Simulation summary

Within r2SCAN+SOC, an Ag substitutional on Au in orthorhombic Sr$_2$AuGe$_3$ (Fmmm) (1 in 4) (remark: doubtful: it includes the strain energy of another functional's geometry) is found to have a substitutional energy of 0.79 eV.
AcBr$_3$(11-20) with a LuN(100) overlayer was studied in r2SCAN+rVV10, where its interface separation energy equals 0.25 J m-2, its d$_{min}$ (film–substrate) equals 2.88 Å and its interface dipole potential step ΔV equals 0.21 eV.
rhombohedral Na$_3$Y$_3$TeS$_8$ (R-3m) was studied in r2SCAN meta-GGA, where its energy separation ΔE to the next valence band equals 0.72 eV.
Within r2SCAN meta-GGA, a random alloy of (Lu$_x$In$_{1-x}$)$_2$Si$_2$O$_7$ (x = 0.25) (C2/m) is found to have a mixing enthalpy ΔH$_{mix}$ of 2.7 meV atom⁻¹, an interaction parameter Ω of 0.080 eV per shared site, a D$_{calc}$ of 5.33 g/cm^3 and a (V − V$_{Vegard}$)/V$_{Vegard}$ of 0.0 %.
Zr2AtCl5 (Amm2) was studied in r2SCAN shifted to the HSE06 gap + SOC, where its calculated absorption edge offset above E$_g$ equals 0.06 eV, its threshold energy for direct absorption of 10 per micrometer equals 0.92 eV and its η$_{max}$ of an ideal 0.5 μm thick solar cell (direct transitions only) equals 24.9 %.
Within HSE06 hybrid DFT, a Cl substitutional on O in alpha-AgI$_3$O$_8$ (site 4c at 0.08 0.25 0.41) is found to have an E(+1/-1) - E$_{VBM}$ of 1.95 eV and an E$_{CBM}$ - E(+1/-1) of 1.78 eV.
Within r2SCAN+U+rVV10, tetragonal MnAu$_2$I$_4$ (I-42m) is found to have a hole effective mass m$_h$* in the (001) plane of 0.89 mₑ and a m$_h$* (∥ c) of 2.1 mₑ.
orthorhombic Pr$_2$SiO$_4$Te (at 600 K) was studied in r2SCAN meta-GGA, where its lattice thermal conductivity (κ$_l$) along [100] equals 1.6 W/m·K, its κ$_L$,b equals 1.7 W/m·K and its c-axis lattice thermal conductivity equals 1.2 W/m·K.
monoclinic CsK$_3$Ag$_2$P$_2$ (Pm) was studied in r2SCAN+rVV10, where its d$_{NN}$(Ag–P) equals 2.44 Å, its d$_{NN}$(K–P) equals 3.31 Å, its first-neighbor distance r(K–K) equals 3.42 Å and its d$_{NN}$(Cs–K) equals 3.45 Å.
orthorhombic HfMoGe (Pnma) (+1% biaxial strain in the (010) plane) was studied in SOGGA, where its cell volume per atom equals 16.8 Å3/atom.
Within r2SCAN+U, a (011) slab of monoclinic SrCrP$_2$O$_7$ (P2$_1$/c) (Sr-terminated, with a half-occupied layer of O, Cr and O beneath, from the bulk band edges) is found to have a surface electron affinity of 1.07 eV.
Within r2SCAN + SOC, tetragonal Ba$_2$HfSe$_4$ (I4/mmm) (remark: The undoped crystal's own electrons and holes change the coefficient by 10 μV/K or more up to 10¹⁸ per cm³ at 600 K and up to 10¹⁹ at 900 K, and the second set's often at heavier doping and lower temperature too. Those values, of which some even have their sign reversed, hang on the gap, and on giving electrons and holes the same relaxation time. r2SCAN usually makes a gap too narrow. HSE06 gives these bands a gap of 1.12 eV) is found to have an intrinsic a-axis thermopower at 600 K of -566 μV K⁻¹, an intrinsic a-axis thermopower at 900 K of -393 μV K⁻¹, a S$_c$ (undoped, 600 K) of 940 μV K⁻¹ and a S$_c$ (undoped, 900 K) of 715 μV K⁻¹.
Within r2SCAN meta-GGA, orthorhombic BaSi$_4$O$_9$ (Pbcm) is found to have a net magnetization of 0.00 μB/atom.
Ca2SnO4 (Imma) (at 300 K) was studied in r2SCAN meta-GGA, where its phonon frequency at which cumulative κ$_{lat}$ reaches 50% of the total equals 65 cm-1 and its phonon frequency at which cumulative κ$_{lat}$ reaches 90% of the total equals 187 cm-1.
LaRhPdIn (P-6m2) was studied in r2SCAN meta-GGA, where its interband ε$_2$ at 0.5 eV equals 93, its interband ε$_2$ at 0.75 eV equals 50, its interband ε$_2$ at 1 eV equals 26, its interband ε$_2$ at 1.25 eV equals 22, its interband ε$_2$ at 1.5 eV equals 17 and its interband ε$_2$ at 2 eV equals 14.
Within r2SCAN meta-GGA, a-Fe$_{78}$B$_{10}$P$_{12}$ (remark: a learned potential made the glass) is found to have a c$_v$ (harmonic, 100 K) of 0.241 J/g·K, a c$_v$ (harmonic, 150 K) of 0.339 J/g·K, a c$_v$ (harmonic, 200 K) of 0.397 J/g·K, a c$_v$ (harmonic, 250 K) of 0.431 J/g·K, a c$_v$ (harmonic, 300 K) of 0.453 J/g·K and a c$_v$ (harmonic, 400 K) of 0.478 J/g·K.
Within r2SCAN+rVV10, BaGe2Te5 (I-42m) is found to have a cell volume per atom of 45.3 Å3/atom.
In experiments on undoped Cu2ZnGeS4 (stannite, I-42m), the band gap is 2.25 eV (300 K, direct). Within r2SCAN+rVV10, an As substitutional on Ge in stannite-type CZGeS (1 in 5) is found to have a calculated largest E$_g$ near the Fermi energy of 0.582 eV and a calculated highest occupied to lowest unoccupied eigenvalue gap of 0.135 eV.
monoclinic Rb$_3$BP$_2$ (C2/c) was studied in r2SCAN+rVV10, where its specific heat at constant volume at 298 K equals 0.405 J/g·K.
Within HSE06 hybrid DFT, InAl2Ga2Sb3As2 (Cm) is found to have a calculated E$_g$ (direct) of 0.693 eV.
AgCu5Cl12 (P-1) was studied in r2SCAN+rVV10, where its hull distance equals 21 meV atom⁻¹, its crystal binding energy relative to isolated atoms equals 2.94 eV per atom and its D$_{calc}$ equals 3.68 g/cm^3.
Within r2SCAN+rVV10, Ta2PdSe4S2 (C2/m) is found to have an optical reflectivity R at 450 nm of 37 %, an optical reflectivity R at 550 nm of 35 %, an optical reflectivity R at 633 nm of 35 % and an optical reflectivity R at 650 nm of 35 %.
tetragonal Ti$_2$TaRh$_3$ (P4/mmm) was studied in DFT (PBEsol), where its enthalpy of formation equals -0.65 eV per atom.
monoclinic Ca$_2$TaWO$_6$ (P2$_1$/c) was studied in r2SCAN+U, where its energy separation to the next valence band of the same spin equals 0.00 eV.